Computed values

| Compound | Symmetry | Functional | Remark | Result |
|---|---|---|---|---|
| Mg4Nb2O9 | P-3c1 | r²SCAN | - | cell volume V 322.8 Å³; number of atoms in the cell 30; volume per atom 10.76 Å³ |
| BaSrTi2O6 | Fm-3m | PET-OMAD-S+D3(BJ) (machine-learned potential) | - | cell volume V (40 atoms) 477.2 Å³ |
| tetragonal BaAl<sub>4</sub> | I4/mmm, no. 139 | LDA | - | cell volume V (10 atoms) 224.1 Å³; volume per atom 22.41 Å³ |
| monoclinic Cd<sub>2</sub>AuInSe<sub>2</sub>S<sub>2</sub> | Cm, no. 8 | r2SCAN+rVV10 | - | cell volume V 422.9 Å³; number of atoms in the cell 16; volume per atom 26.43 Å³ |
| orthorhombic HfZrTi<sub>2</sub>O<sub>8</sub> | Imm2, no. 44 | MACE-MPA-0 (machine-learned potential) | - | cell volume V 284.0 Å³; number of formula units Z 2 |
| rhombohedral Ga<sub>7</sub>P<sub>3</sub>Bi<sub>3</sub>Sb | R3m, no. 160 | r²SCAN | - | cell volume V (hexagonal axes, 42 atoms) 1102 Å³; volume per atom 26.25 Å³ |
| Cd2OS | I-42d | r2SCAN+rVV10 | - | cell volume V (Z = 4) 320.2 Å³ |
| tetragonal ZrNbNi<sub>12</sub>Sb<sub>2</sub> | I4/mmm, no. 139 | PBEsol | - | cell volume V 395.6 Å³; number of formula units Z 2 |
| tetragonal Ru<sub>7</sub>Ni | P4/mmm, no. 123 | GFN1-xTB (tight binding) | doubtful: it relaxed to a cell whose proportions differ from the given one's by over 8% | cell volume V 116.5 Å³; number of atoms in the cell 8; volume per atom 14.56 Å³ |
| orthorhombic Sc<sub>8</sub>Te<sub>3</sub>Se<sub>5</sub> | Imm2, no. 44 | PET-MAD-S 1.6 (machine-learned potential) | - | cell volume V 712.7 Å³; number of atoms in the cell 32 |
| tetradymite-type Sb<sub>2</sub>SeTe<sub>2</sub> | - | r2SCAN+D4 | - | cell volume V (hexagonal axes, Z = 3) 467.1 Å³ |
| ErFe4Ge2 | P42/mnm | r²SCAN | - | cell volume V 210.1 Å³; number of atoms in the cell 14 |
| rhombohedral Sn<sub>3</sub>Se<sub>4</sub> | R-3m, no. 166 | optB86b-vdW | - | cell volume V (hexagonal axes, 21 atoms) 560.1 Å³ |
| trigonal TiTa<sub>2</sub>CN<sub>2</sub> | P-3m1, no. 164 | HSE06 | - | cell volume V (6 atoms) 61.93 Å³ |
| Zn4SeTe2S | Cm | MACE-MPA-0 (machine-learned potential) | - | cell volume V 411.9 Å³; number of formula units Z 2 |
| rhombohedral Cd<sub>5</sub>Be<sub>2</sub>S<sub>6</sub>Se | R3m, no. 160 | PET-OMat-S+D3(BJ) (machine-learned potential) | - | cell volume V (hexagonal axes) 933.1 Å³; number of atoms in the cell 42 |
| monoclinic HfVO<sub>4</sub> | P2<sub>1</sub>, no. 4 | PET-OMat-S (machine-learned potential) | - | cell volume V (12 atoms) 127.8 Å³; volume per atom 10.65 Å³ |
| MgCdSSe | P3m1 | PBEsol | - | cell volume V (4 atoms) 101.4 Å³; volume per atom 25.35 Å³ |
| hexagonal SnGe<sub>3</sub> | P6<sub>3</sub>mc, no. 186 | PBEsol | - | cell volume V 205.2 Å³; number of formula units Z 2; volume per atom 25.65 Å³ |
| tetragonal WTaGeSi<sub>3</sub> | P4mm, no. 99 | PET-OMat-S (machine-learned potential) | - | cell volume V 87.78 Å³; number of formula units Z 1; volume per atom 14.63 Å³ |
| triclinic In<sub>2</sub>AlGaSe<sub>4</sub> | P1, no. 1 | PBEsol | - | cell volume V 206.2 Å³; number of formula units Z 1; volume per atom 25.77 Å³ |
| monoclinic ScGaHfO<sub>5</sub> | P2/m, no. 10 | r2SCAN+rVV10 | - | cell volume V (64 atoms) 809.0 Å³ |
| tetragonal Nb<sub>2</sub>FeB<sub>2</sub> | P4/mbm, no. 127 | r²SCAN | - | cell volume V 114.3 Å³; number of atoms in the cell 10 |
| orthorhombic Ta<sub>3</sub>Nb<sub>3</sub>Cd<sub>3</sub>Ag | Amm2, no. 38 | WC | - | cell volume V (20 atoms) 367.2 Å³; volume per atom 18.36 Å³ |
| rhombohedral WSiC<sub>2</sub> | R3m, no. 160 | PET-OMat-S (machine-learned potential) | - | cell volume V (hexagonal axes, Z = 3) 140.5 Å³ |
| rhombohedral SnH | R-3m, no. 166 | rev-vdW-DF2 | - | cell volume V (hexagonal axes) 235.8 Å³; number of formula units Z 6 |
| orthorhombic InB<sub>3</sub>Sb<sub>2</sub>As<sub>2</sub> | Amm2, no. 38 | HISS | - | cell volume V 305.0 Å³; number of formula units Z 2 |
| monoclinic In<sub>2</sub>Si<sub>2</sub>Te<sub>3</sub>S<sub>3</sub> | Cm, no. 8 | BEEF-vdW | - | cell volume V 581.4 Å³; number of formula units Z 2 |
| cubic Ta<sub>2</sub>CrRu | Fm-3m, no. 225 | LDA | - | cell volume V 232.0 Å³; number of atoms in the cell 16 |
| tetragonal TaNb<sub>2</sub>Mn<sub>3</sub> | I4/mmm, no. 139 | MACE-MPA-0 (machine-learned potential) | - | cell volume V 345.9 Å³; number of atoms in the cell 24 |
| tetragonal Y<sub>2</sub>CoPdC | P4/mmm, no. 123 | PET-OMat-S (machine-learned potential) | - | cell volume V 89.07 Å³; number of formula units Z 1 |
| La4MgIn3 | R-3m | PET-MAD-S 1.6 (machine-learned potential) | - | cell volume V (hexagonal axes) 743.3 Å³; number of atoms in the cell 24; volume per atom 30.97 Å³ |